Ca2Sn [Pnma], N on Sn's site
functional: r²SCAN with HSE06 band edges
number of unpaired electrons in the +1 charge state: 0.00
number of unpaired electrons in the 0 charge state: 1

β-gallia [#12], N_O, site 4i at 0.5 0 0.76
functional: r²SCAN with HSE06 band edges
number of unpaired electrons in the +1 charge state: 0.00
number of unpaired electrons in the 0 charge state: 1
number of unpaired electrons in the -1 charge state: 0.00

L-antimony(III) oxyfluoride, Sn_Sb
functional: r²SCAN+rVV10 with HSE06 band edges
number of unpaired electrons in the +1 charge state: 0.00
number of unpaired electrons in the 0 charge state: 1
number of unpaired electrons in the -1 charge state: 0.00

AlGaBaTe4 [#125], Si_Al
functional: r²SCAN+rVV10 with HSE06 band edges
number of unpaired electrons in the +1 charge state: 0.00
number of unpaired electrons in the 0 charge state: 1

PmPr2Cs3S6 [#12], N_S, site 8j at 0.23 0.34 0.69
functional: r²SCAN+rVV10 with HSE06 band edges
remark: further charges may be stable
number of unpaired electrons in the +2 charge state: 1
number of unpaired electrons in the +1 charge state: 0.00
number of unpaired electrons in the -1 charge state: 0.00

FeSi4P4 [#1], Ge_P, site 1a at 0.63 0.4 0.12
functional: r²SCAN with HSE06 band edges
number of unpaired electrons in the 0 charge state: 1
number of unpaired electrons in the -1 charge state: 0.00

Al2Ag2Se3S [#5], V_Al
functional: r²SCAN with HSE06 band edges
number of unpaired electrons in the -3 charge state: 0.00

NbS3 [P21/c], interstitial H
functional: r²SCAN+rVV10 with HSE06 band edges
number of unpaired electrons in the 0 charge state: 1
number of unpaired electrons in the -1 charge state: 0.00

AgSnO5P [#15], Sb_Sn
functional: r²SCAN with HSE06 band edges
number of unpaired electrons in the +1 charge state: 0.00
number of unpaired electrons in the 0 charge state: 1
number of unpaired electrons in the -1 charge state: 0.00

WLa2O6 [#31], F_O, site 2a at 0 0.01 0.54
functional: r²SCAN with HSE06 band edges
remark: further charges may be stable
number of unpaired electrons in the +1 charge state: 0.00
number of unpaired electrons in the 0 charge state: 1

DyPSe3S [#2], F_S
functional: r²SCAN+rVV10 with HSE06 band edges
number of unpaired electrons in the +1 charge state: 0.00
number of unpaired electrons in the 0 charge state: 1
number of unpaired electrons in the -1 charge state: 0.00

ScTbRb2Te4 [#10], V_Sc
functional: r²SCAN+rVV10 with HSE06 band edges
remark: further charges may be stable
number of unpaired electrons in the +1 charge state: 0.00
number of unpaired electrons in the -2 charge state: 1
number of unpaired electrons in the -3 charge state: 0.00

beta-tantalum oxynitride [#14], Ni_Ta
functional: r²SCAN with HSE06 band edges
remark: further charges may be stable
number of unpaired electrons in the +3 charge state: 0.00
number of unpaired electrons in the +2 charge state: 1
number of unpaired electrons in the +1 charge state: 2
number of unpaired electrons in the -2 charge state: 3
number of unpaired electrons in the -3 charge state: 2

copper(I) tetrabromoaluminate [#112], Br_i
functional: r²SCAN+rVV10 with HSE06 band edges
number of unpaired electrons in the 0 charge state: 1
number of unpaired electrons in the -1 charge state: 0.00

ScAu3O6 [#2], O_i
functional: r²SCAN with HSE06 band edges
remark: further charges may be stable
number of unpaired electrons in the 0 charge state: 0.00
number of unpaired electrons in the -1 charge state: 1

chalcopyrite CdSiAs2 [I-42d], As on Cd's site
functional: r²SCAN with HSE06 band edges
number of unpaired electrons in the +1 charge state: 0.00
number of unpaired electrons in the 0 charge state: 1
number of unpaired electrons in the -1 charge state: 0.00

calcium metagermanate [#2], Ca_i
functional: r²SCAN with HSE06 band edges
number of unpaired electrons in the +2 charge state: 0.00
number of unpaired electrons in the +1 charge state: 1
number of unpaired electrons in the 0 charge state: 0.00

chalcopyrite silver gallium diselenide, V_Ga
functional: r²SCAN+rVV10 with HSE06 band edges
remark: further charges may be stable
number of unpaired electrons in the +2 charge state: 1
number of unpaired electrons in the -1 charge state: 0.00
number of unpaired electrons in the -2 charge state: 1
number of unpaired electrons in the -3 charge state: 0.00

alpha-beryllium iodide [#72], Se_I
functional: r²SCAN+rVV10 with HSE06 band edges
number of unpaired electrons in the +1 charge state: 0.00
number of unpaired electrons in the 0 charge state: 1
number of unpaired electrons in the -1 charge state: 0.00

Al4GaP5 [#44], Cr_Ga
functional: r²SCAN with HSE06 band edges
number of unpaired electrons in the +1 charge state: 2
number of unpaired electrons in the 0 charge state: 3
number of unpaired electrons in the -1 charge state: 4

Sn3CdCs2Se8 [#19], Li_Cd
functional: r²SCAN+rVV10 with HSE06 band edges
remark: further charges may be stable
number of unpaired electrons in the 0 charge state: 1
number of unpaired electrons in the -1 charge state: 0.00

H3O5LiS [#33], V_H, site 4a at 0.01 0.18 0.48
functional: r²SCAN with HSE06 band edges
remark: further charges may be stable
number of unpaired electrons in the 0 charge state: 1
number of unpaired electrons in the -1 charge state: 0.00

BeZn4S5 [#119], V_Be
functional: r²SCAN with HSE06 band edges
number of unpaired electrons in the +2 charge state: 0.00
number of unpaired electrons in the -1 charge state: 1
number of unpaired electrons in the -2 charge state: 0.00

Sr3P6O6N8 [#147], N_O
functional: r²SCAN with HSE06 band edges
number of unpaired electrons in the +1 charge state: 2
number of unpaired electrons in the 0 charge state: 1
number of unpaired electrons in the -1 charge state: 0.00

Hf7ZrO16 [P1], interstitial Hf
functional: r²SCAN with HSE06 band edges
number of unpaired electrons in the +4 charge state: 0.00
number of unpaired electrons in the +3 charge state: 1
number of unpaired electrons in the +2 charge state: 0.00
number of unpaired electrons in the +1 charge state: 1
number of unpaired electrons in the 0 charge state: 0.00

BeNa2B2O5 [#15], O_i
functional: r²SCAN with HSE06 band edges
number of unpaired electrons in the +1 charge state: 1
number of unpaired electrons in the 0 charge state: 0.00
number of unpaired electrons in the -1 charge state: 1
number of unpaired electrons in the -2 charge state: 0.00

Al2Ag2TeSe3 [#5], Se_Al
functional: r²SCAN+rVV10 with HSE06 band edges
remark: further charges may be stable
number of unpaired electrons in the +1 charge state: 0.00
number of unpaired electrons in the 0 charge state: 1
number of unpaired electrons in the -1 charge state: 0.00
number of unpaired electrons in the -3 charge state: 0.00

CaSnF6 [Fm-3m], Sb on Sn's site
functional: r²SCAN with HSE06 band edges
number of unpaired electrons in the +1 charge state: 0.00
number of unpaired electrons in the 0 charge state: 1
number of unpaired electrons in the -1 charge state: 0.00

strontium zinc oxide [#62], Li_Zn
functional: r²SCAN with HSE06 band edges
remark: further charges may be stable
number of unpaired electrons in the 0 charge state: 1
number of unpaired electrons in the -1 charge state: 0.00

zirconium(IV) sulfide [#166], P_S, site 6c at 0 0 0.38
functional: r²SCAN+rVV10 with HSE06 band edges
number of unpaired electrons in the +1 charge state: 0.00
number of unpaired electrons in the 0 charge state: 1
number of unpaired electrons in the -1 charge state: 0.00

LaHPo [#187], Po_i
functional: r²SCAN with HSE06 band edges
remark: further charges may be stable
number of unpaired electrons in the +4 charge state: 0.00
number of unpaired electrons in the +2 charge state: 0.00
number of unpaired electrons in the +1 charge state: 1
number of unpaired electrons in the 0 charge state: 0.00
number of unpaired electrons in the -1 charge state: 1
number of unpaired electrons in the -2 charge state: 0.00

PdRb2F6 [#225], Ba_Rb
functional: r²SCAN with HSE06 band edges
remark: further charges may be stable; Its formation energy is below zero at every Fermi level, so either the crystal takes up this defect in bulk, or a competing phase that would limit it isn't listed
number of unpaired electrons in the +1 charge state: 0.00
number of unpaired electrons in the 0 charge state: 1